Computed values

NaBiSn2Te4 (R-3m) by DFT (r2SCAN) => optical dielectric constant 21.99
tungsten(IV) chloride (WCl4) (C2) by r2SCAN+U+rVV10 => maximum spin polarization of the current over all directions 0.0 %, max. AM spin splitting 0.00 eV, average AM spin splitting 0.000 eV, energy by which the lowest altermagnetic ordering is favored over its best non-AM competitor -21.1 meV per magnetic atom